Simulation summary

- InC [Fm-3m]: rSCAN unit cell volume 109.1 Å³, number of formula units Z 4, volume per atom 13.63 Å³
- tetragonal Hf4SbAs3Bi4 [I4mm, tetragonal]: DFT-r2SCAN unit cell volume 588.8 Å³, number of formula units Z 2, volume per atom 24.53 Å³
- KCrSnO4 [Pm]: r²SCAN+U unit cell volume 103.4 Å³, number of atoms in the cell 7
- monoclinic SmVO4 (samarium vanadate) [P2_1/c, monoclinic]: DFT-r2SCAN unit cell volume (Z = 4) 310.8 Å³
- rhombohedral Ga2RaBr6 [R3, rhombohedral]: r²SCAN+D3(BJ) unit cell volume (hexagonal axes) 998.3 Å³, number of formula units Z 3
- monoclinic PdSeS [P2_1/c, monoclinic]: DFT-PBEsol unit cell volume (Z = 4) 241.2 Å³
- hexagonal Mo15Se19 [P6_3/m, hexagonal]: DFT-r2SCAN unit cell volume 1583 Å³, number of formula units Z 2
- rhombohedral W2Ba3O9 [R-3c, rhombohedral]: DFT-r2SCAN unit cell volume (hexagonal axes, 84 atoms) 1253 Å³
- hexagonal MgPtC2N2 [P6_3/mmc, hexagonal]: DFT-r2SCAN unit cell volume 145.3 Å³, number of atoms in the cell 12
- triclinic CaAs2P [P-1, triclinic]: r²SCAN+rVV10 unit cell volume (8 atoms) 175.7 Å³, volume per atom 21.96 Å³
- diopside (calcium magnesium metasilicate) [C2/c, monoclinic]: DFT-r2SCAN unit cell volume 439.6 Å³, number of formula units Z 4, volume per atom 10.99 Å³
- monoclinic GeFBr [C2/m, monoclinic]: r²SCAN+rVV10 unit cell volume 289.0 Å³, number of atoms in the cell 12, volume per atom 24.09 Å³
- tetragonal Cu2RhMg3 [P4/mmm, tetragonal]: optPBE-vdW unit cell volume (6 atoms) 93.56 Å³
- monoclinic V2O4H [Pm, monoclinic]: r²SCAN+U+rVV10 unit cell volume 62.44 Å³, number of atoms in the cell 7
- ZrAu [P4/mmm]: DFT (LDA) unit cell volume 37.16 Å³, number of atoms in the cell 2
- Fr2Zn5(HPO4)6·4H2O [P-1]: DFT-r2SCAN unit cell volume (55 atoms) 675.4 Å³
- AgCuCdSiTe4 [I-4]: DFT-HSE06 unit cell volume (Z = 2) 478.1 Å³, volume per atom 29.88 Å³
- ZnSi3C2N2 [Pmn21]: r²SCANh unit cell volume (Z = 2) 162.7 Å³
- orthorhombic bismuth selenide [Pnma, orthorhombic]: r²SCAN+rVV10 unit cell volume 567.9 Å³, number of formula units Z 4, volume per atom 28.39 Å³
- cubic ZnMn3N [Pm-3m, cubic]: DFT-PBE (remark: not the ground state) unit cell volume (5 atoms) 54.15 Å³, volume per atom 10.83 Å³
- tetragonal Pd9Mn2Zr [P4/mmm, tetragonal]: PET-OMat-S (machine-learned potential) unit cell volume (Z = 1) 186.1 Å³
- cubic Al2RuCo [Fm-3m, cubic]: DFT-r2SCAN unit cell volume 198.2 Å³, number of atoms in the cell 16
- tetragonal RbNbO3 (rubidium niobate) [P4mm, tetragonal]: DFT-PBEsol unit cell volume 79.82 Å³, number of atoms in the cell 5
- rhombohedral Sb3AsS3 [R-3m, rhombohedral]: rev-vdW-DF2 unit cell volume (hexagonal axes, Z = 6) 1047 Å³
- tetragonal VTiCN [P4mm, tetragonal]: DFT-r2SCAN unit cell volume 74.25 Å³, number of atoms in the cell 8
- tetragonal AlIn3As4 [P-4m2, tetragonal]: DFT-PBEsol unit cell volume 213.6 Å³, number of atoms in the cell 8
- tetragonal Au2Co4MnMgN2 [I4/mmm, tetragonal]: DFT-PBEsol unit cell volume (20 atoms) 227.1 Å³
- SrAgSb [P63/mmc]: PET-OMAD-S (machine-learned potential) unit cell volume (6 atoms) 164.5 Å³
- monoclinic Ta4Te5Se3 [Cm, monoclinic]: r²SCAN+D3(BJ) unit cell volume 610.1 Å³, number of formula units Z 2
- ThMgZn4 [P6/mmm]: DFT-r2SCAN unit cell volume 113.9 Å³, number of atoms in the cell 6
- orthorhombic PbK2Br4 [Cmmm, orthorhombic]: r²SCAN+rVV10 unit cell volume (Z = 2) 545.6 Å³
- Al5N3P2 [I4/mmm]: DFT-PBEsol unit cell volume (20 atoms) 236.5 Å³